DFT results

## perovskite ZrBaS3
r2SCAN+rVV10 results
volume of the unit cell: 497.2 Å³
number of atoms in the cell: 20

## PdPtSr2 (Fm-3m)
PET-OMAD-S (machine-learned potential) results
unit cell volume: 381.8 Å³
number of atoms in the cell: 16

## SnSi3CGe3 (Cm)
PBEsol results
volume of the conventional unit cell (16 atoms): 315.0 Å³

## NaInS2 (R-3m)
PET-OMat-S (machine-learned potential) results
unit-cell volume (hexagonal axes): 259.3 Å³
number of formula units Z: 3

## Re4ZrGe2 (P42/mnm)
r²SCAN results
cell volume V: 224.8 Å³
number of formula units Z: 2

## Ga4In2As5Sb (P3m1)
PET-OMat-S (machine-learned potential) results
conventional cell volume: 321.1 Å³
number of formula units Z: 1
volume per atom: 26.76 Å³

## RhLaTe (Pnma)
PBE results
volume of the conventional unit cell (Z = 4): 297.8 Å³

## CrRbKF6 (F-43m)
LAK results
cell volume: 556.3 Å³
number of atoms in the cell: 36

## CsRb(IO3)2 (Pm)
r²SCAN results
unit cell volume (10 atoms): 196.9 Å³

## Al2CaS4 (P2/c)
r²SCAN results
unit cell volume (14 atoms): 283.6 Å³

## Si5Ge11 (P3m1)
GFN1-xTB (tight binding) results
unit cell volume: 377.2 Å³
number of formula units Z: 1

## Zn2CuNiLa2 (Pmc21)
PBE results
cell volume (12 atoms): 246.4 Å³